Computed values

When Cs2K2ZnAs2 (R-3m) is calculated with SevenNet-0 (machine-learned potential), the conventional cell volume (hexagonal axes) is 913.0 Å³ and the number of formula units Z is 3.
When BaPbAl4S8 (P422) is calculated with GGA-PBEsol, the conventional cell volume (Z = 1) is 329.4 Å³.
When CrAl (Pm-3m) is calculated with AM05 (remark: not the ground state), the conventional cell volume (2 atoms) is 27.12 Å³ and the volume per atom is 13.56 Å³.
When Tm2Cu2Hg (P4/mbm) is calculated with r²SCAN, the conventional cell volume (Z = 2) is 195.9 Å³ and the volume per atom is 19.59 Å³.
We ran r²SCAN on FePdSb4 (P21212) and found that its conventional cell volume is 266.2 Å³ and its number of atoms in the cell is 12.
When Sc2RhPd (Fm-3m) is calculated with GGA-PBEsol, the conventional cell volume (16 atoms) is 268.7 Å³ and the volume per atom is 16.79 Å³.
We ran r²SCAN+rVV10 on RaAuAmSe3 (Cmcm) and found that its conventional cell volume is 670.3 Å³, its number of formula units Z is 4 and its volume per atom is 27.93 Å³.
We ran r²SCAN on Hf4NbN4 (I4/m) and found that its conventional cell volume is 226.1 Å³, its number of formula units Z is 2 and its volume per atom is 12.56 Å³.
When In2IClBr4 (P1) is calculated with MACE-MPA-0+D3(BJ) (machine-learned potential), the conventional cell volume is 259.9 Å³ and the number of formula units Z is 1.
We ran GGA-PBEsol on Zr3Nb2WN6 (P3m1) and found that its conventional cell volume (12 atoms) is 131.6 Å³ and its volume per atom is 10.96 Å³.
When Zr2Tl2C (P-3m1) is calculated with r²SCAN, the conventional cell volume is 99.75 Å³ and the number of atoms in the cell is 5.
When theta-Al2O3 is calculated with revPBE+D3, the conventional cell volume (20 atoms) is 189.0 Å³ and the volume per atom is 9.451 Å³.
We ran r²SCAN+rVV10 on Cs2PtGe3 (P-62m) and found that its conventional cell volume is 194.6 Å³, its number of atoms in the cell is 6 and its volume per atom is 32.44 Å³.
When V2Se5 (Cmmm) is calculated with GGA-PBE, the conventional cell volume is 364.6 Å³ and the number of formula units Z is 2.
We ran SevenNet-0 (machine-learned potential) on LaYO3 (P2/c) and found that its conventional cell volume is 304.6 Å³ and its number of atoms in the cell is 20.
When MoNiCu2 (P4mm) is calculated with r²SCAN+rVV10, the conventional cell volume is 48.33 Å³ and the number of formula units Z is 1.